First-principles data

orthorhombic Al2TiO5(010)/trigonal SnS2(0001) heterojunction; r2SCAN+rVV10 with HSE06 band edges; valence band step from SnS2 to Al2TiO5: -1.57 eV; conduction band step from SnS2 to Al2TiO5: 0.87 eV
Zn8LaCa3 (space group #156); r²SCAN; CIE L*: 86; CIELAB a*: 1; b* value: 0.00; CIE 1976 a,b chroma: 1